Simulation summary

When CdZn3Ca2Se4Te2 (P1) is calculated with MACE-MPA-0+D3(BJ) (machine-learned potential), the unit cell volume is 314.5 Å³, the number of atoms in the cell is 12 and the volume per atom is 26.21 Å³. When BiInNaCs (R3m) is calculated with HSE, the unit cell volume (hexagonal axes, 12 atoms) is 509.9 Å³ and the volume per atom is 42.49 Å³. When kesterite SnBeCu2Se4 is calculated with r²SCAN, the unit cell volume (16 atoms) is 344.6 Å³ and the volume per atom is 21.54 Å³. When Ti (Im-3m) is calculated with LDA, the unit cell volume (2 atoms) is 31.90 Å³. When CsCaInBr2Cl4 (C2) is calculated with PET-OMat-S (machine-learned potential), the unit cell volume (18 atoms) is 685.9 Å³. We ran GGA-PBEsol on B4N3P (Pm) and found that its unit cell volume is 58.11 Å³ and its number of formula units Z is 1. When HgCa8Ge15O40 (Cm) is calculated with HSEsol, the unit cell volume (128 atoms) is 1377 Å³. When rock-salt SrO (Fm-3m) is calculated with AFQMC, the unit cell volume is 136.9 Å³, the number of atoms in the cell is 8 and the volume per atom is 17.11 Å³. We ran SevenNet-0 (machine-learned potential) on Zn4Ag4Li (I4/mmm) and found that its unit cell volume is 288.4 Å³ and its number of atoms in the cell is 18. We ran GGA-PBEsol on PbPd2Mg (Fm-3m) and found that its unit cell volume (Z = 4) is 279.7 Å³. When RbBrCl2 (R-3m) is calculated with HSE, the unit cell volume (hexagonal axes) is 386.5 Å³ and the number of formula units Z is 3. When ZnCdSSe (P3m1) is calculated with PET-OMAD-S (machine-learned potential), the unit cell volume is 188.1 Å³ and the number of formula units Z is 2.